Calculated properties

AlB2-type scandium diboride, dilute Al impurity; r2SCAN (remark: it replaces Sc; with a chemical potential of -2.66 eV for the replaced atom); impurity solution energy relative to its pure element: -0.19 eV